Calculated properties

zinc germanium dinitride [R3̄m] was studied in PET-OMAD-S (machine-learned potential), where its unit cell volume (hexagonal axes, Z = 3) equals 113.6 Å³.
BaO [P63mc] was studied in r2SCAN+rVV10, where its volume of the unit cell equals 191.2 Å³ and its number of formula units Z equals 4.
Fe₃Pt₂Ni₇ [Pmmm] was studied in EAM (force field), where its conventional cell volume equals 136.7 Å³ and its number of formula units Z equals 1.
Ba₂Se₃ [C2/m] was studied in r2SCAN+rVV10, where its unit cell volume (Z = 2) equals 336.1 Å³ and its volume per atom equals 33.61 Å³.
Sr₂Ca₂Sb₂S [I4/mmm] was studied in r2SCAN+rVV10, where its volume of the conventional unit cell (14 atoms) equals 455.8 Å³.
Al₂Cu [P3̄m1] was studied in GGA-PBE, where its conventional cell volume equals 44.43 Å³, its number of atoms in the cell equals 3 and its volume per atom equals 14.81 Å³.
Within GGA-PBE, ZrTiSi₂ [P2₁/m] is found to have a unit cell volume of 131.4 Å³ and a number of formula units Z of 2.
Al7P6Sb [Cm] was studied in MACE-MPA-0 (machine-learned potential), where its conventional cell volume (Z = 2) equals 608.2 Å³.
Within r²SCAN, Ba₆Nb₂O₁₁ [P1] is found to have a cell volume V of 671.8 Å³ and a number of formula units Z of 2.
ordered Hf₀.₅Ti₀.₅O₂ [Pmmn] was studied in r²SCAN, where its conventional cell volume equals 125.7 Å³ and its number of atoms in the cell equals 12.
Within SCAN, NaCl-type hafnium monocarbide is found to have a volume of the conventional unit cell (8 atoms) of 98.24 Å³.
BaMn₂O₈ [Fddd] was studied in r2SCAN+U, where its cell volume V (Z = 8) equals 1296 Å³ and its volume per atom equals 14.73 Å³.
YbGeBr₄ [P2/m] was studied in r2SCAN+rVV10, where its cell volume equals 181.8 Å³ and its number of formula units Z equals 1.
Within r²SCAN, Ti₃CoN [Cmcm] is found to have a unit cell volume (Z = 4) of 252.0 Å³.
Within HSE, BSiPN4 [R3] is found to have a volume of the conventional unit cell (hexagonal axes, Z = 3) of 245.3 Å³ and a volume per atom of 11.68 Å³.
Within r²SCAN, Mg₂Hf₂Ir₃ [R3̄m] is found to have a unit cell volume (hexagonal axes) of 383.0 Å³ and a number of atoms in the cell of 21.
Within r²SCAN, Li4RuBe12Al12 [I-43m] is found to have a unit cell volume of 708.8 Å³ and a number of atoms in the cell of 58.
Within r²SCAN, BaPt₂Si [Pnma] is found to have a unit cell volume of 362.1 Å³ and a number of formula units Z of 4.
Within r²SCAN, Mo₂IrGe₂ [P4/mbm] is found to have a unit cell volume of 151.9 Å³ and a number of formula units Z of 2.
ZnAlGeN₃ [R3̄m] was studied in r²SCAN, where its unit-cell volume (hexagonal axes, Z = 6) equals 371.5 Å³ and its volume per atom equals 10.32 Å³.
Ba₃RaPd₂O₆ [C2] was studied in HSE, where its volume of the conventional unit cell (24 atoms) equals 424.9 Å³.
V₅B₆ [Cmmm] was studied in PET-OMAD-S (machine-learned potential), where its unit cell volume equals 187.6 Å³ and its number of formula units Z equals 2.
Within GGA-PBEsol, diberyllium carbide [Fm3̄m] is found to have a cell volume (Z = 4) of 80.04 Å³.
Within PET-OMat-S (machine-learned potential), SrNiPdSi [R3m] is found to have a unit-cell volume (hexagonal axes) of 240.9 Å³ and a number of formula units Z of 3.
Within r²SCAN, BaThSc₂IrGeN [P4/nmm] is found to have a volume of the conventional unit cell of 312.9 Å³ and a number of formula units Z of 2.
rock-salt sodium fluoride was studied in GGA-PBE, where its unit cell volume (8 atoms) equals 103.6 Å³.
TlNpSn₂Cl₈ [P1̄] was studied in r2SCAN+U, where its unit cell volume (12 atoms) equals 391.6 Å³.
Ni₂CuAl [P4/mmm] was studied in GGA-PBEsol, where its cell volume equals 44.64 Å³ and its number of atoms in the cell equals 4.
Within HSE, AgZrRuRh [F4̄3m] is found to have a volume of the unit cell (16 atoms) of 259.1 Å³.
V₂WSi₃Ge₃ [C2] was studied in GGA-PBEsol, where its conventional cell volume equals 244.8 Å³, its number of atoms in the cell equals 18 and its volume per atom equals 13.60 Å³.
ordered Cs₀.₅Na₀.₅Sn [C2/c] was studied in r²SCAN, where its unit-cell volume (32 atoms) equals 1298 Å³.
Within GGA-PBEsol, La3AlS6 [P3m1] is found to have a unit cell volume of 236.2 Å³ and a number of formula units Z of 1.